r2SCAN predicts that orthorhombic Tm2Ru3Ge5 (space group Ibam) has a thulium 5d density of states at the Fermi energy per eV per thulium atom of 0.12, a ruthenium 4d density of states at the Fermi energy per eV per ruthenium atom of 0.21, a germanium 4s density of states at the Fermi energy per eV per germanium atom of 0.011 and a germanium 4p density of states at the Fermi energy per eV per germanium atom of 0.087.